1. tetragonal Au3La2Sr [P4/mmm]: r2SCAN density of states at the Fermi level 0.73 per eV per atom
2. MgNi2Al [Fm-3m]: r2SCAN density ρ 5.60 g/cm3, energy relative to competing phases 33 meV per atom, cohesive energy 4.04 eV atom⁻¹, Fermi-level density of states 0.54 per eV per atom
3. monoclinic Fe3CaN3 [P21/m]: r²SCAN shifted to the HSE06 gap n(589 nm) at 57° from the a axis 3.35, n(589 nm) at 30° from c 3.75, refractive index at 589 nm in a direction 20° from the b axis 4.69
4. tetragonal AlZnCuPd [P4mm]: PBEsol DOS within ~0.2 eV of EF 0.283 states/eV per atom, mean carrier speed at the Fermi energy 9.775 10⁵ m/s, modulus of rigidity (Hill average) 45.23 GPa, Young's modulus (Voigt–Reuss–Hill average) 123.2 GPa, C11 166.3 GPa, C12 140.2 GPa
5. trigonal S [P32], Pt substitutional (Pt_{S}) (site 1 of 2), 1 in 27: MS0 calculated largest spacing between adjacent energy levels near the Fermi level 1.845 eV, calculated energy gap between occupied and unoccupied states 1.845 eV; vs measured: undoped S (Fddd): band gap 2.65 eV (298 K)
6. tetragonal GaPd4Mg3 [I4/mmm]: r2SCAN modulus of rigidity 25.3 GPa, E 70.8 GPa, Poisson coefficient 0.40, density ρ 7.71 g/cm3, bulk modulus −V(∂P/∂V) 116 GPa, elastic anisotropy (universal index) 17
7. double perovskite MoMgSr2O6 [I4/m], electrons in the conduction band: HSE06+SOC S (900 K, doping 1e+18 cm⁻³) -786 μV/K, S (900 K, doping 1e+19 cm⁻³) -587 μV/K, S (900 K, doping 1e+20 cm⁻³) -390 μV/K, S (900 K, doping 1e+21 cm⁻³) -198 μV/K
8. rhombohedral Sn2Ag9Ca [R-3m]: r2SCAN ε2 at 3 eV excluding the intraband (Drude) term 7.9, ε2 at 5 eV excluding the intraband (Drude) term 3.6
9. orthorhombic Zn2IrBa [Cmcm]: r2SCAN modulus of rigidity 20.4 GPa, E 54.3 GPa, Poisson coefficient 0.33, density ρ 8.30 g/cm3, bulk modulus −V(∂P/∂V) 52.8 GPa, elastic anisotropy (universal index) 1.2
10. orthorhombic BaAsF10B [Pnma]: r2SCAN formation enthalpy -3.08 eV atom⁻¹
11. hexagonal Al3PtMg2 [P63/mmc]: r2SCAN bare plasma frequency ωpl 5.18 eV, square root of the mean-square Fermi velocity 8.19 ×10⁵ m/s, figure of merit ρ0λ 15.5 ×10⁻¹⁶ Ω m², lowest free-carrier plasma energy 4.68 eV, maximum plasma frequency 5.41 eV, product of bulk resistivity and mean free path (ρ0λ) along the optimal axis 14.9 ×10⁻¹⁶ Ω m²
12. RbKAuAs [P21/m], -2.25% biaxial strain in the (010) plane: r2SCAN calculated direct gap Eg,dir 1.194 eV
13. cubic MoAg2O4 [Fd-3m], holes: r²SCAN+SOC S (900 K, doping 1e+18 cm⁻³) 867 μV/K, S (900 K, doping 1e+19 cm⁻³) 668 μV/K, S (900 K, doping 1e+20 cm⁻³) 470 μV/K, S (900 K, doping 1e+21 cm⁻³) 276 μV/K
14. cubic AuPdHfMg [F-43m]: r2SCAN DOS at EF with SOC 0.50 per eV per atom
15. ordered Hf0.5Zr0.5O2 [Pc], oxygen divacancy (V_{O}–V_{O}), an ordered alloy: PBE0 metastable E(0/-) - E_VBM 5.38 eV, metastable E(-/2-) - E_VBM 5.32 eV
16. monoclinic InRuLa [C2/m]: r2SCAN orbital-resolved DOS at EF for La 5d (eV⁻¹ per La atom) 0.49, orbital-resolved DOS at EF for La 4f (eV⁻¹ per La atom) 0.061, orbital-resolved DOS at EF for Ru 4d (eV⁻¹ per Ru atom) 0.56, orbital-resolved DOS at EF for In 5s (eV⁻¹ per In atom) 0.048, orbital-resolved DOS at EF for In 5p (eV⁻¹ per In atom) 0.30